DFT results

r²SCAN + spin-orbit coupling gives kesterite ZnAg<sub>2</sub>SiSe<sub>4</sub> a undoped conductivity over relaxation time (900 K) of 0.0024 ×10¹⁸ per Ω m s.